Formula & Symmetry & Functional & Computed lowest direct bandgap including spin-orbit interaction [eV] \\
\hline
chalcopyrite BeSnP$_2$ & - & DFT (r2SCAN) & 1.35 \\
monoclinic RbAuI$_3$ & C2/m & r²SCAN+rVV10 & 0.61 \\
monoclinic SbAs$_3$Te$_6$ & P2$_1$/m & r²SCAN+rVV10 & 0.39 \\
orthorhombic K$_3$CuSn$_4$ & Pmmn & DFT (r2SCAN) & 0.79 \\
orthorhombic KLuBeTe$_3$ & Cmcm & r²SCAN+rVV10 & 1.51 \\
K3SbTe3 & P213 & r²SCAN+rVV10 & 1.79 \\
orthorhombic ordered Sn$_{0.5}$Ge$_{0.5}$S & Pmn2$_1$ & r²SCAN+rVV10 & 1.46 \\
monoclinic Na$_3$YBi$_2$Te$_6$ & C2/m & r²SCAN+rVV10 & 1.41 \\
monoclinic Ca$_6$Sb$_2$AsP & P2$_1$/c & r²SCAN+rVV10 & 1.37 \\
K4SnGeSe6 & P1 & r²SCAN+rVV10 & 2.19 \\
ThSF2 & Pmmn & DFT (r2SCAN) & 3.04 \\
cubic Cs$_2$PoBr$_6$ & Fm$\bar{3}$m & r²SCAN+rVV10 & 2.11 \\
monoclinic Nb$_3$Sb(PO$_4$)$_6$ & Pc & DFT (r2SCAN) & 2.14 \\
RbSb3Se5 & Pnma & r²SCAN+rVV10 & 0.87 \\
Zn3TeO6 & P21/c & DFT (r2SCAN) & 2.03 \\
orthorhombic Pb$_3$O$_2$I$_2$ & Pnma & r²SCAN+rVV10 & 2.33 \\